DFT results

Compound  Symmetry  Functional  Vibrational entropy at 50 K [J/(mol K)]  Vibrational entropy at 100 K [J/(mol K)]  Vibrational entropy at 200 K [J/(mol K)]  Vibrational entropy at 298 K [J/(mol K)]  Vibrational entropy at 600 K [J/(mol K)]  Vibrational entropy at 1000 K [J/(mol K)]
RbGaCr2O8  C2/m  r2SCAN  30  84  184  263  434  577
BaSrSiS4  P21/m  r2SCAN+rVV10  30.1  82.6  165.2  224.7  338.8  426.3